Calculated properties

compound, space group, theory, result
Mn4P3, C2/m, PET-OMat-S (machine-learned potential), conventional cell volume 336.6 Å³; number of formula units Z 4
MnCo, P-6m2, MEAM (force field), volume of the unit cell (2 atoms) 22.98 Å³
Ga4Te2SeS, P3m1, PBE+D3(BJ), unit cell volume 210.9 Å³; number of formula units Z 1
diamond-cubic germanium, Fd-3m, GFN1-xTB (tight binding), conventional cell volume (8 atoms) 195.0 Å³; volume per atom 24.38 Å³